trigonal Cs₃Hg₂F₉ (space group P-3m1, No. 164) | HSE06 | calculated Eg^dir: 0.47 eV | calculated band gap including spin-orbit coupling: 0.47 eV
orthorhombic CaNiSi₂ (space group Cmcm, No. 63) | r2SCAN | minimum nickel–silicon bond distance d_min: 2.29 Å | minimum calcium–silicon bond distance d_min: 3.04 Å
monoclinic Sc₃Pt₇Si₄ (space group C2/m, No. 12) | r2SCAN | mean atomic volume: 15.9 Å3/atom
monoclinic PtAu₂F₈ (space group P2₁/c, No. 14) | r2SCAN | mh at 4° to the (100) plane normal: 4.8 m₀ | mh* (4° from c): 6.6 m₀ | effective hole mass parallel to b: 13 m₀